Calculated properties

tetragonal Ta₅Mo₂C₈ (space group I4/mmm) by r2SCAN meta-GGA -> total magnetic moment 0.00 μB/formula unit
orthorhombic HfVCr₂N₂ (space group Amm2) by DFT-LDA -> total spin moment 0.45 μB/formula unit
AgPdCrF6 (space group P42nm) by r²SCAN+U -> magnetic moment per formula unit 0.00 μB
rhombohedral Ni₃CoSe₆ (space group R3) by r2SCAN meta-GGA -> magnetic moment per formula unit 0.9 μB
Rb4Co3FeO8 (space group P4mm) by r²SCAN+U -> magnetic moment per formula unit 1.00 μB
rhombohedral NaCrSe₂ (space group R3̄m) by DFT (PBE) -> magnetic moment per formula unit 3.0 μB
monoclinic PdNi₆ (space group C2/m) by SOGGA (remark: another spin order may be lower) -> total spin moment per formula unit 4.16 μB
Mg2VO3 (space group Fddd) by HSE06 hybrid DFT -> magnetic moment 0.00 μB per formula unit
orthorhombic YMnInS₃ (space group Pnma) by r²SCAN+rVV10 -> total spin moment 0.00 μB per formula unit
MnSc2AlO6 (space group P-6m2) by r2SCAN meta-GGA (remark: the magnetic order is undecided) -> net moment per formula unit 0.00 μB
orthorhombic TeSeO₄ (space group Pmc2₁) by r²SCAN+rVV10 -> magnetic moment 0.00 μB per formula unit
1T-TiTe2 (space group P-3m1) by r²SCANh -> magnetic moment per formula unit 0.00 μB
LiCu3SiTe4 (space group Pnma) by r2SCAN meta-GGA -> total spin moment per formula unit 0.00 μB
hexagonal PrHI₂ (space group P6₃/mmc) by rVV10+SOC (remark: another spin order may be lower) -> total magnetic moment 1.99 μB per formula unit
Ba2RuNbO6 (space group P4/mmm) by DFT (PBEsol) (remark: another spin order may be lower) -> total spin moment per formula unit 1.04 μB
PtNi3 (space group Cmmm) by optB86b-vdW (remark: doubtful) -> total spin moment per formula unit 2.26 μB
tetragonal Ti₂AgIn (space group P4/mmm) by DFT (PBEsol) (remark: another spin order may be lower) -> magnetic moment per formula unit 0.66 μB
monoclinic Ba₂Fe₃CuGa₁₀ (space group Cm) by HSE06 hybrid DFT (remark: another spin order may be lower) -> magnetic moment 8.19 μB/formula unit
Mn6Te5S (space group R32) by MS1 (remark: not the ground state; doubtful: it relaxed to a cell whose proportions differ from the given one's by over 8%) -> magnetic moment 29.48 μB/formula unit
K2FeP2O6 (space group C2/m) by r²SCAN+U -> magnetic moment 0.00 μB per formula unit
NbAl2Mn3 (space group P4/mmm) by r²SCAN+rVV10 (remark: another spin order may be lower) -> magnetic moment 8.06 μB per formula unit
Cs3Sc2Cl9 (space group P-3m1) by r²SCAN+rVV10 -> net moment 0.00 μB/formula unit
triclinic Cs₃PuS₃ (space group P1̄) by r²SCAN+rVV10 -> magnetic moment 0.00 μB/formula unit
La2SnO (space group P4/nmm) by r²SCAN+rVV10 -> net moment m per formula unit 0.00 μB